Computed values

crystal, symmetry, system, theory, result, experiment
MgY2Rh2, Immm, at 1.5 GPa, PBEsol+DMFT, Sommerfeld coefficient 7.015 mJ/(mol K²), -
rocksalt VN, -, at 12 GPa, PBEsol+DMFT, Sommerfeld coefficient 5.418 mJ/(mol K²), "VN (B1, Fm-3m) at ambient pressure: Sommerfeld coefficient = 8.6 mJ/(mol K²) (low-temperature specific heat)"
CrCuGeS4, Imma, -, r²SCAN, lattice vibrational entropy at 50 K 11.2 J/(mol K); lattice vibrational entropy at 100 K 46.2 J/(mol K); lattice vibrational entropy at 200 K 121.1 J/(mol K); lattice vibrational entropy at 298 K 179.9 J/(mol K); lattice vibrational entropy at 600 K 294.0 J/(mol K); lattice vibrational entropy at 1000 K 381.5 J/(mol K), -
Sm2MnGa6, Fm-3m, -, r²SCAN, lattice vibrational entropy at 50 K 32.4 J/(mol K); lattice vibrational entropy at 100 K 113.4 J/(mol K); lattice vibrational entropy at 200 K 239.4 J/(mol K); lattice vibrational entropy at 298 K 323.1 J/(mol K); lattice vibrational entropy at 600 K 476.1 J/(mol K); lattice vibrational entropy at 1000 K 590.4 J/(mol K), -
Co2Al3Ga, Pn-3m, -, PBEsol+DMFT, Sommerfeld coefficient 12.672 mJ/(mol K²), -
Bi2Se3, P2_1/m, -, r2SCAN+rVV10, lattice vibrational entropy at 50 K 46.5 J/(mol K); lattice vibrational entropy at 100 K 106.0 J/(mol K); lattice vibrational entropy at 200 K 184.0 J/(mol K); lattice vibrational entropy at 298 K 232.0 J/(mol K); lattice vibrational entropy at 600 K 318.0 J/(mol K); lattice vibrational entropy at 1000 K 381.5 J/(mol K), Bi2Se3 (R-3m): standard entropy = 57.3 cal/(mol K) (298 K)
Ni5As, Cmmm, -, PBEsol+DMFT, Sommerfeld coefficient 29.376 mJ/(mol K²), -
solid Pt7Zn12, -, -, r²SCAN, reaction volume change ΔV/V_0 (elements → compound) -0.798 %; formation energy -994 kJ/mol; reaction energy for formation from competing phases -139 kJ/mol; Young's modulus 157 GPa; incompressibility 160 GPa; rigidity modulus 59 GPa, -
InNiPt2, P4/mmm, -, r²SCAN, ΔE_hull 40 meV per atom; cohesive energy per atom 4.97 eV atom⁻¹; density of states at the Fermi level 0.52 per eV per atom; unenhanced Sommerfeld coefficient γ 4.88 mJ/(mol K²); calculated density 15.43 g cm⁻³; SOC-corrected formation energy -0.339 eV atom⁻¹, -
GeTa2O7, Pnma, -, "PET-MAD, harmonic, on a structure that the potential relaxed and DFT didn't", "upper-to-lower edge frequency ratio of the lowest phonon band gap (machine-learning potential, 1 if no gap) 1.02; zero-point vibrational energy (ZPVE) from a machine-learning interatomic potential 72.1 meV per atom; MLIP vibrational entropy S_vib at 298 K 191 J/(mol K)", -
IrRhLa2P2O2, P-4m2, -, r²SCAN, ΔE_hull 0.0 meV per atom; cohesive energy per atom 6.34 eV atom⁻¹; density of states at the Fermi level 0.46 per eV per atom; unenhanced Sommerfeld coefficient γ 8.72 mJ/(mol K²); calculated density 7.95 g cm⁻³; SOC-corrected formation energy -2.223 eV atom⁻¹, -
Pd3Mo, I4/mmm, -, PBEsol+DMFT, Sommerfeld coefficient 9.536 mJ/(mol K²), -
2H-MoTe2, P6_3/mmc, -, "r2SCAN+rVV10, harmonic, at constant volume", "constant-volume heat capacity at 298 K (r2SCAN, harmonic approximation) 70.8 J/(mol K)", -
Cr4Nb2Si5, Ibam, -, r²SCAN, cohesive energy per atom 4.97 eV atom⁻¹; density of states at the Fermi level 0.53 per eV per atom; unenhanced Sommerfeld coefficient γ 13.6 mJ/(mol K²); calculated density 6.15 g cm⁻³, -
ZnLa7, Fm-3m, -, r²SCAN, ΔE_hull 75 meV per atom; cohesive energy per atom 3.64 eV atom⁻¹; density of states at the Fermi level 1.05 per eV per atom; unenhanced Sommerfeld coefficient γ 19.76 mJ/(mol K²); calculated density 6.53 g cm⁻³, -
ZrCaAs2, R-3m, -, "r2SCAN, harmonic, at constant volume", "constant-volume heat capacity at 298 K (r2SCAN, harmonic approximation) 94.4 J/(mol K)", -